First-principles data

- CsAlF4 (P-62m): r2SCAN formation energy from the elements -3.65 eV per atom
- orthorhombic CaNi₂Si₃ (Cmcm, #63): r2SCAN mean Bader effective charge Q_B of Ca 1.34 e, mean Bader effective charge Q_B of Ni -0.56 e, mean Bader effective charge Q_B of Si -0.07 e
- trigonal Sr₃Ga₃SbSi₂O₁₄ (P321, #150), germanium on the antimony site: r²SCAN with HSE06 band edges (remark: further charges may be stable) number of unpaired electrons (q = 0) 1, number of unpaired electrons (q = -1) 0.00
- KGd2CuSe4 (Cmcm), 155Gd Mössbauer spectrum: r²SCAN+rVV10 Gd Mössbauer isomer shift with respect to a source in SmPd₃ 0.55 mm/s, eQV_zz(Gd) 0.62 mm/s, Gd-site V_zz 1.40 ×10²¹ V/m², EFG asymmetry (Gd) 0.19
- monoclinic Pd₆Cu₃Sn (P2₁/m, #11): r2SCAN number of electrons in occupied 4d states per Pd atom 9.4, band center ε_4d − E_F of occupied Pd states -2.72 eV, number of electrons in occupied 3d states per Cu atom 9.8, band center ε_3d − E_F of occupied Cu states -2.07 eV, number of electrons in occupied 5s states per Sn atom 1.3, band center ε_5s − E_F of occupied Sn states -8.13 eV
- trigonal TlSnVI₆ (P312, #149): r²SCAN+U+rVV10 unsigned on-site spin magnetic moment (V, w/ SOC) 2.56 μB
- trigonal CaCd₂P₂ (101̄1) on a monoclinic TiS₃ (001) substrate: r²SCAN+rVV10 with HSE06 band edges VBO (CaCd₂P₂ relative to TiS₃) 0.68 eV, CBO (CaCd₂P₂ relative to TiS₃) 1.22 eV
- Ba3Sc4O9 (R-3m), O vacancy, site 18h at 0.16 0.84 0.78: r²SCAN with HSE06 band edges (remark: further charges may be stable) no-phonon line energy for hole trapping by the defect in charge state +1 3.26 eV, Franck–Condon relaxation energy on hole trapping by the +1 charge state 1.08 eV, average phonon energy for hole capture in charge state +1 50 meV, lower bound on the Huang–Rhys factor S for hole capture in charge state +1 21.7, classical barrier height E_b for nonradiative h⁺ capture at q = +1 1.11 eV, emission maximum assuming radiative hole capture by a center of charge +1 2.19 eV
- trigonal Co₅RhPt₂ (P3m1, #156): r2SCAN average DOS within approximately ±0.2 eV of the Fermi level 0.787 states/eV per atom, electron spin polarization in an energy window around E_F -56.09 %
- K2Na4PI3 (P-3m1): diffusion Monte Carlo on cohesion (with LDA's fixed nodes) atomisation energy per atom calculated with diffusion QMC 2.53 eV per atom
- monoclinic Y₃BiO₃ (C2/m, #12), chromium on the yttrium site, Wyckoff 4i, x = 0.13, y = 0, z = 0.9, growth conditions giving the defect its lowest formation energy: r²SCAN with HSE06 band edges (remark: further charges may be stable) defect formation energy of the -1 charge state for E_F at the valence band edge 1.60 eV, defect formation energy of the -2 charge state for E_F at the valence band edge 1.86 eV
- InHfSe2 (R3m): r²SCAN+rVV10 electronic density of states N(E_F) with SO coupling 0.44 per eV per atom
- orthorhombic Sr₂PdCuGa₄(010) surface (Amm2, #38), Sr₂PdCuGa₄ termination above Sr₂PdCuGa₄: r2SCAN isotropic surface stress f (tensile positive) 0.5 N/m
- monoclinic InSbSTe₂ (Cm, #8): PBEsol ⟨d⟩ from the In site to its 6 NNs 3.042 Å
- NbCoTe2 (P3m1), sheet, 1 layer: HSE03 calculated smallest direct gap 0.777 eV
- Fe3Pt (Pm-3n): r2SCAN modulus of rigidity (G) 90 GPa, Young's modulus 234 GPa
- tetragonal Ir₂VGa (I4/mmm, #139): r2SCAN interband contribution to ε_2 at 0.5 eV 52, interband contribution to ε_2 at 0.75 eV 33, interband contribution to ε_2 at 1 eV 21, interband contribution to ε_2 at 1.25 eV 19, interband contribution to ε_2 at 1.5 eV 21, interband contribution to ε_2 at 2 eV 29
- Ni9Ge2As (P4/mmm): r2SCAN unscreened plasma frequency 2.42 eV, r.m.s. Fermi speed 2.65 ×10⁵ m/s, ρ·λ 23.5 ×10⁻¹⁶ Ω m², ħω_p,min 2.09 eV, maximum plasma frequency 2.57 eV, figure of merit ρλ along the optimal transport axis 21.0 ×10⁻¹⁶ Ω m²
- orthorhombic AlInGa₂As₃Sb (Amm2, #38), ε_biax = +1.5% in the (001) plane: r2SCAN minimum optical phonon frequency ω_min at the Γ point (imaginary modes negative) 36.41 cm^-1
- chalcopyrite AgGaS₂(211) surface: r2SCAN surface energy per unit area 0.56 J m⁻²
- Pt2B (P63/mmc), (0001) surface, ending in Pt over B: r2SCAN surface energy per unit area 1.60 J m⁻²
- monoclinic Au₆GaSb₂ (C2/m, #12): r2SCAN volume per atom 21.9 Å3/atom
- tetragonal Pr₆Fe₁₃Ag (I4/mcm, #140): r2SCAN NN Fe–Fe separation 2.45 Å, NN Pr–Fe separation 3.01 Å, NN Pr–Ag separation 3.23 Å
- trigonal Y₁₁ErO₁₈ (P31m, #157): PBEsol maximum local spin moment 2.872 μB